Task: estimate the r²SCAN with spin–orbit coupling result for electron carriers in LaAl3B4O12 (R32, no. 155) (remark: The electrons are so heavy that they may hop rather than move in bands, which the calculation assumes).
Answer: thermoelectric power (TEP) at 300 K with doping of 1e+18 per cubic centimetre -722 μV K⁻¹, thermoelectric power (TEP) at 300 K with doping of 1e+19 per cubic centimetre -523 μV K⁻¹, thermoelectric power (TEP) at 300 K with doping of 1e+20 per cubic centimetre -326 μV K⁻¹ and thermoelectric power (TEP) at 300 K with doping of 1e+21 per cubic centimetre -135 μV K⁻¹

Task: estimate the r2SCAN meta-GGA result for ZnHg2O3 (Cmc21, no. 36).
Answer: average volume per atom 15.4 Å³ per atom